Calculated properties

r2SCAN meta-GGA gives La₂Ni₃InSi₄ (space group No. 115) an interband ε2 (0.5 eV) of 39, an interband ε2 (0.75 eV) of 24, an interband ε2 (1 eV) of 22, an interband ε2 (1.25 eV) of 20, an interband ε2 (1.5 eV) of 19 and an interband ε2 (2 eV) of 17. r2SCAN meta-GGA predicts that GaAlO₃ (space group No. 33) has an energy above hull of 27 meV/atom, a cohesive energy of 5.66 eV/atom and a density of 5.00 g/cm³. r2SCAN meta-GGA predicts that EuPt2As2 (space group P4/nmm) has a log moment slope with log volume of 0.04 and a hydrostatic bulk modulus of 119 GPa. r2SCAN meta-GGA gives PdSn₄ on a ZnO (0001) substrate an interface energy of 0.95 J/m².